Calculated properties

1. R-3m TlSbTe2(10-14)/P42/mnm MgF2(100): r2SCAN+rVV10 work of separation 0.35 J/m², shortest distance across the interface 2.76 Å, interfacial dipole shift -0.55 eV
2. Pm-3m HoMg(110)/I-42d AgInTe2(110): r2SCAN+rVV10 (remark: this method failed a lab check: work of separation) work of separation 1.77 J/m²
3. Zn(0001)–B-type pentoxide-type Nb2O5(100) interface: r2SCAN+rVV10 (remark: this method failed a lab check: a work of adhesion's change between two substrates) work of separation 0.52 J/m², adhesion energy Wad (capped at twice the metal's surface energy) 0.52 J/m², wetting angle θ 96 °
4. Bi(0001)–Mo-terminated cubic perovskite-type SrMoO3(001) interface: r2SCAN+rVV10 work of separation 0.95 J/m², adhesion energy Wad (capped at twice the metal's surface energy) 0.62 J/m², wetting angle θ 0 °, interfacial distance 2.78 Å
5. Pm-3m ScPd3(100)/R-3m NaTmS2(10-14): r2SCAN+rVV10 (remark: this method failed a lab check: work of separation) work of separation 1.50 J/m²
6. Pbcm TlF(201) on P4mm BaTiO3(110): r2SCAN+rVV10 work of separation 1.19 J/m², shortest distance across the interface 2.08 Å, interfacial dipole shift -0.80 eV
7. Fddd TiSi2(111)/P42/mnm SnO2(110): r2SCAN+rVV10 (remark: this method failed a lab check: work of separation) work of separation 1.54 J/m²
8. Fm-3m LaSb(100) on Pmc21 InGaN2(010) [wurtzite (10-10)]: r2SCAN+rVV10 (remark: this method failed a lab check: work of separation) work of separation 1.29 J/m²
9. P41212 SiO2(101)/P63/mmc MoS2(0001): r2SCAN+rVV10 work of separation 0.0959 J/m², shortest distance across the interface 1.60 Å, interfacial dipole shift 0.621 eV
10. Pm-3m AuZn(110) on Fm-3m Pd(110): r2SCAN+rVV10 work of separation 3.76 J/m², shortest distance across the interface 2.56 Å, work function of AuZn minus that of Pd 0.00369 eV
11. P4mm PbTiO3(100) on R3m MoS2(0001): r2SCAN+rVV10 work of separation 0.51 J/m², shortest distance across the interface 2.84 Å, interfacial dipole shift 0.25 eV
12. P-4m2 CdZnTe2(100) [zincblende (110)] on Fd-3m La2Zr2O7(110): r2SCAN+rVV10 work of separation 0.44 J/m², shortest distance across the interface 1.93 Å, interfacial dipole shift 1.19 eV
13. I4/mcm Zr2Ni(110)/Fm-3m ThO2(111): r2SCAN+rVV10 (remark: this method failed a lab check: work of separation) work of separation 1.65 J/m²
14. P63/mmc InSe(0001)/Fm-3m PbS(111): r2SCAN+rVV10 work of separation 0.271 J/m², shortest distance across the interface 3.51 Å, interfacial dipole shift 0.556 eV
15. P63/mmc Re(0001) on R-3m Ba3P2O8(0001): r2SCAN+rVV10 (remark: this method failed a lab check: work of separation) work of separation 0.713 J/m²
16. Pmmn Ag3Sn(001)/I41/a NbO2(100): r2SCAN+rVV10 (remark: this method failed a lab check: work of separation) work of separation 0.71 J/m²
17. P21/m ZrSe3(001)/R-3 Y6WO12(10-11): r2SCAN+rVV10 work of separation 0.565 J/m², shortest distance across the interface 1.80 Å, interfacial dipole shift 0.972 eV
18. CoAl(110)–Si-terminated W5Si3-type Mo5Si3(110) interface: r2SCAN+rVV10 work of separation 3.56 J/m², adhesion energy Wad (capped at twice the metal's surface energy) 3.56 J/m², wetting angle θ 71 °, interfacial distance 1.71 Å
19. In(101) on La2SiO5(−101) (X1 oxyorthosilicate structure): r2SCAN+rVV10 (remark: this method failed a lab check: a work of adhesion's change between two substrates) work of separation 0.540 J/m², adhesion energy Wad (capped at twice the metal's surface energy) 0.544 J/m², wetting angle θ 86.9 °
20. Cmcm FeAl6(100) on F-43m ScNiBi(110): r2SCAN+rVV10 (remark: this method failed a lab check: work of separation) work of separation 2.26 J/m²
21. P4/mbm Mo3B2(100) on I41/amd Sn(100): r2SCAN+rVV10 work of separation 3.28 J/m², shortest distance across the interface 2.65 Å, work function of Mo3B2 minus that of Sn -0.33 eV
22. R-3m PtCoO2(01-12)/R32 Ni3Se2(10-11): r2SCAN+rVV10 work of separation 1.42 J/m², shortest distance across the interface 1.94 Å, work function of PtCoO2 minus that of Ni3Se2 0.48 eV
23. Cmcm ZrSi2(021) on I4/mcm TlInTe2(100): r2SCAN+rVV10 (remark: this method failed a lab check: work of separation) work of separation 0.692 J/m²
24. P63/mmc Ru(0001)/R-3m Sr3V2O8(0001): r2SCAN+rVV10 (remark: this method failed a lab check: work of separation) work of separation 0.851 J/m²